CaZnGe₂N₄ [I-4] by r2SCAN → VB1–VB2 splitting 0.14 eV
β-WCl₆ by r2SCAN+rVV10 → VB1–VB2 splitting 0.00 eV
C14H16N2O2S [P-1] by r2SCAN+rVV10 → VB1–VB2 splitting 0.07 eV
BaZrSe₃ [Pnma] by r2SCAN+rVV10 → VB1–VB2 splitting 0.02 eV
CsRb₂SiF₇ [P4/mbm] by r2SCAN → VB1–VB2 splitting 0.00 eV
C₁₀H₁₆O₂ [Cc] by r2SCAN+rVV10 → VB1–VB2 splitting 0.03 eV
Cs₂TiBr₄Cl₂ [C2/m] by r2SCAN+rVV10 → VB1–VB2 splitting 0.10 eV
SmHS [P-6m2] by r2SCAN → VB1–VB2 splitting 1.20 eV
C₁₂H₈F₂OS [P-1] by r2SCAN+rVV10 → VB1–VB2 splitting 0.38 eV
Ag₂MgInF₇ [Imma] by r2SCAN → VB1–VB2 splitting 0.00 eV
Bi₃AlSe₆ [Cmc2₁] by r2SCAN+rVV10 → VB1–VB2 splitting 0.09 eV
CuInHfTe₂Se [Cmcm] by r2SCAN+rVV10 → VB1–VB2 splitting 0.03 eV
Cd2AsBr [I-42d] by r2SCAN+rVV10 → VB1–VB2 splitting 0.00 eV
Ba₈Ti₃Nb₄O₂₄ [P3m1] by r2SCAN → VB1–VB2 splitting 0.13 eV
YTaO₂(TeO₃)₂ [Cmce] by r2SCAN → VB1–VB2 splitting 0.00 eV
Ga₄SnSb₂Te [I-42m] by r2SCAN+rVV10 → VB1–VB2 splitting 0.00 eV